{"formula": "film of V₈N(110) [P4₂/mnm] on Ba₂PdF₆(100) [Cmce], fit 2", "xc": "r²SCAN+rVV10", "remark": "this method failed a lab check: work of separation", "work of separation [J/m²]": 2.19}
{"formula": "PuGa intermetallic", "sg": "I4/mmm", "xc": "GGA-PBEsol", "magnetic moment [μB per atom]": 2.71}
{"formula": "calcium silver nitride (Ca₂AgN)", "sg": "R3m", "xc": "HSE06", "calculated band gap [eV]": 0.00}
{"formula": "Hf3Ni20B6", "sg": "Fm-3m", "case": "Ni 2p core level, reference: NiAl, in space group 221", "xc": "r²SCAN", "binding energy from the Fermi level [eV]": 852.65, "binding energy shift [eV]": -0.15, "initial state part of the shift [eV]": 0.05, "screening part of the shift [eV]": -0.20}
{"formula": "neodymium mercury oxide (Nd₂HgO₄)", "sg": "C2/m", "case": "free holes", "xc": "HSE06", "highest power factor over relaxation time (300 K) [×10¹⁰ W/(m K² s)]": 15, "highest power factor over relaxation time (600 K) [×10¹⁰ W/(m K² s)]": 18, "highest power factor over relaxation time (900 K) [×10¹⁰ W/(m K² s)]": 20}
{"formula": "CsBr₂F₁₁", "sg": "I4/mcm", "xc": "r²SCAN", "field gradient Vzz (Cs) [×10²¹ V/m²]": -1.58, "field gradient's asymmetry (Cs)": 0.04, "quadrupole coupling size (Cs) [MHz]": 0.131, "highest NQR line (Cs) [MHz]": 0.028, "field gradient Vzz (Br) [×10²¹ V/m²]": -11.5, "field gradient's asymmetry (Br)": 0.00}
{"formula": "SnH₅C₂PO₃", "sg": "Cc", "case": "free holes", "xc": "r²SCAN with spin–orbit coupling", "Seebeck coefficient at 900 K (doping 1e+18 per cm³) [μV/K]": 819, "Seebeck coefficient at 900 K (doping 1e+19 per cm³) [μV/K]": 621, "Seebeck coefficient at 900 K (doping 1e+20 per cm³) [μV/K]": 422, "Seebeck coefficient at 900 K (doping 1e+21 per cm³) [μV/K]": 221}
{"formula": "lead fluoride (PbF₂)", "sg": "Fm3̄m", "measured": "bulk modulus 63 GPa (cubic, 296 K, adiabatic)", "xc": "r²SCAN, Reuss's bound at 300 K", "bulk modulus [GPa]": 68}
{"formula": "hafnium zirconium nitride (HfZr₂N)", "sg": "Immm", "xc": "r²SCAN", "quadrupole coupling size (Zr) [MHz]": 29.3, "highest NQR line (Zr) [MHz]": 8.51, "field gradient Vzz (N) [×10²¹ V/m²]": -1.69, "field gradient's asymmetry (N)": 0.21, "quadrupole coupling size (N) [MHz]": 0.835, "highest NQR line (N) [MHz]": 0.671}
{"formula": "PdHg(101) [P4/mmm] on Mg₂PN₃(100) [Cmc2₁]", "xc": "r²SCAN+rVV10 with HSE06 band edges", "remark": "this method failed a lab check: a barrier's change between two metals on one substrate", "electron barrier [eV]": 3.75, "hole barrier [eV]": 1.40}
{"formula": "ordered Zn₀.₅Cd₀.₅Te", "sg": "Pmn2₁", "xc": "SOGGA11", "static dielectric constant": 9.3}
{"formula": "titanium palladium silicide (Ti₂PdSi₂)", "sg": "P4/mbm", "xc": "LDA", "density of states within about 0.4 eV of the Fermi level [states/eV per atom]": 0.607}